* La₂Cu₄Al₅ in Fmmm, no. 69: DFT (r2SCAN) bulk modulus B 81 GPa